{"formula": "marcasite-type N₂Ru", "xc": "r2SCAN meta-GGA", "conventional cell volume (Z = 2) [Å³]": 53.86}
{"formula": "Ge₃NaRh", "sg": "No. 107", "xc": "DFT (PBEsol)", "conventional cell volume [Å³]": 190.9, "number of atoms in the cell": 10, "volume per atom [Å³]": 19.09}